Simulation summary

Crystal & Symmetry & Case & Theory & WF [eV] & expt. \\
\hline
Ni5Sb2 & C2/m & (100)-oriented surface, top layer a half layer of Ni, then NiSb, NiSb, 2 Ni and 2 Ni & DFT (r2SCAN) & 4.44 & - \\
La3Ni2As2N3 & I4/mmm & (101)-oriented surface, top layer N, then La and N & DFT (r2SCAN) & 3.35 & - \\
ZrPdSi & P-62m & (10-10)-oriented surface, 11.4-Å-thick slab & r2SCAN+SOC & 3.19 & - \\
FeSi-type cobalt monosilicide & - & (210)-oriented surface, treated as non-magnetic & DFT (r2SCAN) & 4.89 & CoSi (P213): work function = 4.87 eV (polycrystal) \\